compound	space group	functional	estimated position of the lowest-energy 4f–5d absorption of trivalent cerium [eV]
Lu2SCl4	P-1	r2SCAN+U ΔSCF, scaled to measurement	3.31